Computed values

Ca4O6Pt [R-3c] / r2SCAN / volume of the conventional unit cell (hexagonal axes) 842.8 Å³ / number of atoms in the cell 66
AsInMg2N4 [Pmn2_1] / r2SCAN / volume of the conventional unit cell 204.3 Å³ / number of formula units Z 2 / volume per atom 12.77 Å³
ZrSeH2 [R3m] / AM05 / volume of the conventional unit cell (hexagonal axes, Z = 3) 143.5 Å³
CuF2 [P21/c] / r2SCAN / volume of the conventional unit cell (12 atoms) 134.9 Å³ / volume per atom 11.24 Å³
AlSiTa [Fdd2] / r2SCAN+SOC / volume of the conventional unit cell (Z = 8) 368.0 Å³ / volume per atom 15.33 Å³
Si11Sn [Pmm2] / r2SCAN / volume of the conventional unit cell 253.7 Å³ / number of formula units Z 1
Ca4PSi [I4_1/amd] / r2SCAN / volume of the conventional unit cell 679.9 Å³ / number of formula units Z 4
BiSbTe3 [C2/m] / SG4 / volume of the conventional unit cell (Z = 4) 629.3 Å³
ordered Sc0.6In0.4N [I4/mmm] / r2SCAN / volume of the conventional unit cell (20 atoms) 239.8 Å³
EuPd2Si2 [P4/nmm] / r2SCAN / volume of the conventional unit cell (10 atoms) 178.8 Å³
HfO2 [P42/nmc] / SevenNet-0 (machine-learned potential) / volume of the conventional unit cell 67.67 Å³ / number of formula units Z 2
RuSi [F-43m] / PBEsol / volume of the conventional unit cell (8 atoms) 147.9 Å³
Li3NbTe4 [P-43m] / r2SCAN+rVV10 / volume of the conventional unit cell 276.8 Å³ / number of formula units Z 1
RhTa [P4/mmm] / SG4 / volume of the conventional unit cell (Z = 1) 30.81 Å³
C2HfSi [R3m] / BLYP / volume of the conventional unit cell (hexagonal axes) 164.8 Å³ / number of formula units Z 3
AgAuSb2Te2 [Cc] / r2SCAN+rVV10 / volume of the conventional unit cell 665.0 Å³ / number of atoms in the cell 24